Calculated properties

We ran r2SCAN on Ra2AuInO4 [P4/mmm] and found that its cell volume V (8 atoms) is 152.6 Å³ and its volume per atom is 19.08 Å³.

When CuCoAl2 [Fm-3m] is calculated with PBE, the cell volume V is 199.1 Å³, the number of formula units Z is 4 and the volume per atom is 12.44 Å³.